Computed values

A (111̄) slab of Au₂S₃ (auric sulfide) in C2 (another cut) was studied in r2SCAN+rVV10 (remark: may be polar), where its E_surf equals 0.26 J m⁻².

YPtGa₅(001) in P4/mmm was studied in r2SCAN, where its E_surf equals 0.86 J m⁻².

The (010) surface of Mg8AgZn2 in C2/m (ending in Mg8AgZn2 over Mg8AgZn2) was studied in r2SCAN, where its E_surf equals 0.80 J m⁻².

Within HSE06, Hf₂MoPtSi₂(100) in Pmn2₁ (11.1 Å film) (remark: doubtful: it includes the strain energy of another functional's geometry) is found to have an E_surf of 2.52 J m⁻².